## rhombohedral Ca-Au-Zn-Sn compound CaAu₄Zn₂Sn [R-3m]
r²SCAN results
width of hyperbolic range: 0.00 eV
mean interband ε2 from 800 to 2500 nm: 45

## rhombohedral Nb-Ru-Sn compound Nb₂Ru₃Sn₂ [R3m], conduction electrons
r2SCAN+SOC results
remark: The undoped crystal's own electrons and holes change the coefficient by 10 μV/K or more up to 10¹⁸ per cm³ at 300 K, up to 10¹⁹ at 600 K and up to 10²⁰ at 900 K, and the second set's often at heavier doping and lower temperature too. Those values hang on the gap, and on giving electrons and holes the same relaxation time. HSE06 gives these bands a gap of 0.69 eV
Seebeck coefficient at 900 K (doping 1e+18 per cm³): -75 μV/K
Seebeck coefficient at 900 K (doping 1e+19 per cm³): -108 μV/K
Seebeck coefficient at 900 K (doping 1e+20 per cm³): -182 μV/K
Seebeck coefficient at 900 K (doping 1e+21 per cm³): -71 μV/K

## La2Be2O5 [C2/c], at 300 K
r²SCAN results
lattice thermal conductivity (a): 3.0 W/(m K)
lattice thermal conductivity (b): 2.4 W/(m K)
lattice thermal conductivity (c): 2.8 W/(m K)
experiment: thermal conductivity 0.047 W/(cm K) (monoclinic, single crystal)

## orthorhombic Mn-Co compound MnCo₃ [Pmmn]
r²SCAN results
mean Bader basin volume (Mn): 10.8 Å³
mean Bader basin volume (Co): 11.9 Å³

## BaAg6Ga2 [P4/mmm]
r²SCAN results
shear modulus: 21.1 GPa
Young's modulus: 57.3 GPa
Poisson ratio: 0.36
density: 8.20 g/cm³
hydrostatic bulk modulus: 66.7 GPa
universal anisotropy index: 4.8

## triclinic C₂₈H₁₂F₄N₄O₂S₂ [P-1]
r2SCAN+rVV10 results
gap slope with pressure: 10.7 meV/GPa
calculated gap slope with log volume: -0.15 eV
calculated least direct gap slope with log volume: -0.24 eV
hydrostatic bulk modulus: 13.5 GPa

## tetragonal Ru-Rh-Pt compound RuRh₂Pt [I-4m2], uniaxial strain ∥ [001]: +1.5%
WC results
calculated band gap: 0.00 eV

## monoclinic AgPtO₂ (silver platinum oxide) [P2/m], V_Pt center, Wyckoff 1d, x = 0.5, y = 0, z = 0, chemical potentials from the competing phases the host would decompose into
r2SCAN with HSE06 band edges results
remark: further charges may be stable
formation energy with Fermi level in mid gap: 1.59 eV

## trigonal Al5 As3 Bi3 In1 [P3m1]
vdW-DF-cx results
volume: 28.3 Å³ per atom

## Zr-In compound Zr₃In, (0001) surface slab, about 10 Å thick, with tin in place of the outermost indium
DFT-LDA results
work function: 4.37 eV

## Sc2Pd2Ga3Al [Cm]
r²SCAN results
interband ε2 (3 eV): 12
interband ε2 (5 eV): 9.0

## Mo2(PO4)(P2O7) [C2]
r2SCAN+U shifted to the HSE06 gap results
refractive index at 589 nm (at 10° from a): 1.70
refractive index at 589 nm (along b): 1.75
refractive index at 589 nm (nearly perpendicular to the ab plane): 2.33

## trigonal B2 Br1 Ca4 Cl1 O6 [P3m1]
r2SCAN+D3(BJ)-ATM results
remark: without LO-TO splitting
highest zone-center phonon frequency: 1290 cm⁻¹

## hexagonal TiReSi (titanium rhenium silicide) [P-62m]
r²SCAN results
unscreened plasma energy of free electrons: 2.28 eV
least unscreened plasma energy over polarisations: 1.70 eV
lowest plasmon: 22.63 eV
sunlight absorbed by an opaque piece: 46 %
daylight through a 10 nm film: 12 %
width of hyperbolic range: 0.00 eV

## Sc6HfZr5 [C2/m]
r²SCAN results
states at the Fermi level: 1.53 per eV per atom

## AcAlO3 [Pm-3m]
HSE results
calculated least direct gap: 5.60 eV
density: 8.79 g/cm³
energy above competing phases: -96 meV/atom